According to r²SCAN, Ti2Fe2IrPtAl2 (P-4m2) has an energy above hull of 1 meV/atom, a cohesive energy of 5.60 eV/atom, a states at Fermi level of 0.23 per eV per atom, an unenhanced Sommerfeld coefficient of 4.32 mJ/(mol K²), a density of 9.93 g/cm³ and a formation energy with spin-orbit coupling of -0.762 eV/atom.

According to r²SCAN, Pt1 Se4 Y6 (Cmcm) has an energy above hull of 18 meV/atom, a cohesive energy of 5.42 eV/atom, a states at Fermi level of 0.41 per eV per atom, an unenhanced Sommerfeld coefficient of 10.6 mJ/(mol K²), a density of 6.33 g/cm³ and a formation energy with spin-orbit coupling of -1.738 eV/atom.

According to r2SCAN+rVV10, Ac3 Br3 Os1 (P21/m) has an energy above hull of 7 meV/atom, a cohesive energy of 4.91 eV/atom, a states at Fermi level of 0.05 per eV per atom, an unenhanced Sommerfeld coefficient of 0.91 mJ/(mol K²), a density of 7.18 g/cm³ and a formation energy with spin-orbit coupling of -1.373 eV/atom.

According to r²SCAN, Nb6 Ti1 V1 (Cmmm) has an energy above hull of 43 meV/atom, a cohesive energy of 5.96 eV/atom, a states at Fermi level of 1.15 per eV per atom, an unenhanced Sommerfeld coefficient of 21.68 mJ/(mol K²) and a density of 7.77 g/cm³.

At the r²SCAN level, Au2 Zn1 Zr3 (P4/mmm) shows an energy above hull of 65 meV/atom, a cohesive energy of 4.67 eV/atom, a states at Fermi level of 0.63 per eV per atom, an unenhanced Sommerfeld coefficient of 8.82 mJ/(mol K²), a density of 10.39 g/cm³ and a formation energy with spin-orbit coupling of -0.467 eV/atom.

At the r²SCAN level, As2 Cu2 Zr1 (P-3m1) shows an energy above hull of 0.0 meV/atom, a cohesive energy of 4.42 eV/atom, a states at Fermi level of 0.12 per eV per atom, an unenhanced Sommerfeld coefficient of 1.45 mJ/(mol K²) and a density of 7.14 g/cm³.

At the r²SCAN level, Al1 Ca3 Cu2 Ni6 (R-3m) shows an energy above hull of 37 meV/atom, a cohesive energy of 3.98 eV/atom, a states at Fermi level of 0.55 per eV per atom, an unenhanced Sommerfeld coefficient of 15.6 mJ/(mol K²) and a density of 5.82 g/cm³.

According to r²SCAN, MgNi6Sn (P-6m2) has an energy above hull of 47 meV/atom, a cohesive energy of 4.19 eV/atom, a states at Fermi level of 0.70 per eV per atom, an unenhanced Sommerfeld coefficient of 13.28 mJ/(mol K²), a density of 8.40 g/cm³ and a formation energy with spin-orbit coupling of -0.082 eV/atom.

At the r²SCAN level, Cu1 S1 Se1 (Pmn21) shows an energy above hull of 50 meV/atom, a cohesive energy of 3.27 eV/atom, a states at Fermi level of 0.45 per eV per atom, an unenhanced Sommerfeld coefficient of 3.15 mJ/(mol K²) and a density of 5.39 g/cm³.

According to r²SCAN, Mn1 Pt12 Zn3 (P4/mmm) has an energy above hull of 0.0 meV/atom, a cohesive energy of 5.14 eV/atom, a states at Fermi level of 0.77 per eV per atom, an unenhanced Sommerfeld coefficient of 29.1 mJ/(mol K²), a density of 18.17 g/cm³ and a formation energy with spin-orbit coupling of -0.382 eV/atom.

At the r²SCAN level, Ac1 Ba1 F8 K2 (I-4m2) shows an energy above hull of 78 meV/atom, a cohesive energy of 4.70 eV/atom, a states at Fermi level of 1.30 per eV per atom, an unenhanced Sommerfeld coefficient of 36.7 mJ/(mol K²), a density of 4.32 g/cm³ and a formation energy with spin-orbit coupling of -3.514 eV/atom.

According to r2SCAN+rVV10, As1 Bi2 La4 N2 (C2/m) has an energy above hull of 62 meV/atom, a cohesive energy of 5.23 eV/atom, a states at Fermi level of 0.31 per eV per atom, an unenhanced Sommerfeld coefficient of 6.48 mJ/(mol K²), a density of 6.48 g/cm³ and a formation energy with spin-orbit coupling of -1.390 eV/atom.

At the r²SCAN level, Au2 Sr1 Zn9 (I41/amd) shows an energy above hull of 13 meV/atom, a cohesive energy of 2.12 eV/atom, a states at Fermi level of 0.31 per eV per atom, an unenhanced Sommerfeld coefficient of 8.6 mJ/(mol K²), a density of 8.86 g/cm³ and a formation energy with spin-orbit coupling of -0.305 eV/atom.

According to r2SCAN+rVV10, As1 Bi2 Te1 Y4 (P2/m) has an energy above hull of 45 meV/atom, a cohesive energy of 4.92 eV/atom, a states at Fermi level of 0.26 per eV per atom, an unenhanced Sommerfeld coefficient of 4.88 mJ/(mol K²), a density of 7.03 g/cm³ and a formation energy with spin-orbit coupling of -1.408 eV/atom.

According to r²SCAN, C2 Co1 Dy1 (Amm2) has an energy above hull of 5 meV/atom, a states at Fermi level of 0.34 per eV per atom, an unenhanced Sommerfeld coefficient of 3.20 mJ/(mol K²) and a density of 8.61 g/cm³.

According to r²SCAN, Ga1 Pt12 Zn3 (P4/mmm) has an energy above hull of 8 meV/atom, a cohesive energy of 5.10 eV/atom, a states at Fermi level of 0.80 per eV per atom, an unenhanced Sommerfeld coefficient of 30.1 mJ/(mol K²), a density of 18.27 g/cm³ and a formation energy with spin-orbit coupling of -0.358 eV/atom.

According to r2SCAN+rVV10, S2 Se3 Y6 (R-3m) has an energy above hull of 14 meV/atom, a cohesive energy of 5.62 eV/atom, a states at Fermi level of 0.45 per eV per atom, an unenhanced Sommerfeld coefficient of 11.6 mJ/(mol K²) and a density of 5.27 g/cm³.

According to r²SCAN, Au1 Sc4 Zn3 (P4/mmm) has an energy above hull of 4 meV/atom, a cohesive energy of 3.52 eV/atom, a states at Fermi level of 0.69 per eV per atom, an unenhanced Sommerfeld coefficient of 13.04 mJ/(mol K²), a density of 6.37 g/cm³ and a formation energy with spin-orbit coupling of -0.535 eV/atom.

At the r²SCAN level, Ag1 Al4 Pt1 Sr2 (Amm2) shows an energy above hull of 39 meV/atom, a cohesive energy of 3.88 eV/atom, a states at Fermi level of 0.43 per eV per atom, an unenhanced Sommerfeld coefficient of 8.00 mJ/(mol K²), a density of 5.30 g/cm³ and a formation energy with spin-orbit coupling of -0.569 eV/atom.

At the r²SCAN level, Cu1 Fe1 Hf1 Zr1 (F-43m) shows an energy above hull of 97 meV/atom, a cohesive energy of 5.25 eV/atom, a states at Fermi level of 0.70 per eV per atom, an unenhanced Sommerfeld coefficient of 6.64 mJ/(mol K²), a density of 9.74 g/cm³ and a formation energy with spin-orbit coupling of -0.099 eV/atom.

At the r²SCAN level, Zr3C2Sb (P63/mmc) shows an energy above hull of 0.0 meV/atom, a cohesive energy of 6.76 eV/atom, a states at Fermi level of 0.36 per eV per atom, an unenhanced Sommerfeld coefficient of 5.10 mJ/(mol K²), a density of 7.11 g/cm³ and a formation energy with spin-orbit coupling of -0.953 eV/atom.

At the r²SCAN level, W2CoB2 (Immm) shows an energy above hull of 0.0 meV/atom, a cohesive energy of 7.03 eV/atom, a states at Fermi level of 0.47 per eV per atom, an unenhanced Sommerfeld coefficient of 5.55 mJ/(mol K²), a density of 14.65 g/cm³ and a formation energy with spin-orbit coupling of -0.410 eV/atom.

According to r²SCAN, C3 Ga3 Nb4 Zr2 (C2/c) has an energy above hull of 0.0 meV/atom, a cohesive energy of 6.42 eV/atom, a states at Fermi level of 0.31 per eV per atom, an unenhanced Sommerfeld coefficient of 8.8 mJ/(mol K²) and a density of 7.32 g/cm³.

According to r²SCAN, G-phase Mg6Ni16Ge7 has an energy above hull of 0.0 meV/atom, a cohesive energy of 4.21 eV/atom, a states at Fermi level of 0.65 per eV per atom, an unenhanced Sommerfeld coefficient of 44.4 mJ/(mol K²) and a density of 7.08 g/cm³.